Crystal	Symmetry	Theory	Result
Hg3SnTe2Cl6	C2/m	r2SCAN+rVV10	electron mass (at 7° from [10−1]) 0.28 m_e; electron mass (along b) 0.32 m_e; electron mass (at 23° from the normal to the ab plane) 0.60 m_e
TlCuAsO4	C2/c	r2SCAN meta-GGA	calculated band gap 1.62 eV